| Compound | Space group | System | Method | Result |
|---|---|---|---|---|
| Y4Ge5Si2 | P2/m | - | r2SCAN | V_zz(Si) -2.18 ×10²¹ V/m²; η of the EFG at Si 0.69 |
| Ga₅As₃Te₃ | Cm | (010) facet, slab: large | the study of adsorption in HSE06+D4 (starting from r²SCAN's structures) | E_ads of CO (HSE06+D4) -0.35 eV |
| SnGaMo₄C₂ | P6̄m2 | - | r2SCAN | ρλ product along the least favorable axis 20.3 ×10⁻¹⁶ Ω m² |
| KLi2BaNb2As4 | P-4m2 | (001) surface | r2SCAN | E_surf 0.32 J/m^2 |